Calculated properties

AgAuNiIn [P3m1, trigonal]; r2SCAN-L; conventional cell volume 69.70 Å³; number of formula units Z 1; volume per atom 17.43 Å³
WReB7 [P-3m1, trigonal]; r2SCAN; conventional cell volume 149.6 Å³; number of atoms in the cell 18
La3Si2 [P4/mbm, tetragonal]; PET-OMATPES (a learned potential that was trained on r2SCAN), at its own relaxed structure and not DFT's; unit cell volume 281.4 Å³; number of formula units Z 2
ordered Ge0.75Si0.25 [P3m1, trigonal]; LDA; volume of the unit cell 172.5 Å³; number of atoms in the cell 8
face-centered cubic platinum; PBE; unit cell volume (4 atoms) 62.37 Å³; volume per atom 15.59 Å³
Hg2In3 [R-3m]; r2SCAN; cell volume (hexagonal axes) 388.9 Å³; number of atoms in the cell 15
NaRa4CuO4(CO3)2 [I-42m, tetragonal]; r2SCAN; unit cell volume (36 atoms) 558.4 Å³
RuRh2 [P-3m1, trigonal]; PBEsol; conventional cell volume (3 atoms) 40.32 Å³
Zr5S2 [C2/c, monoclinic]; r2SCAN+rVV10; volume of the conventional unit cell (28 atoms) 545.2 Å³
chalcopyrite BeGeN2; HSE06; conventional cell volume 146.1 Å³; number of formula units Z 4; volume per atom 9.130 Å³
PoTeSe [R3m, rhombohedral]; r2SCAN+rVV10; unit-cell volume (hexagonal axes, Z = 3) 296.0 Å³; volume per atom 32.89 Å³
Pd2In3 [P-3m1, trigonal]; SCAN; volume of the unit cell 98.35 Å³; number of formula units Z 1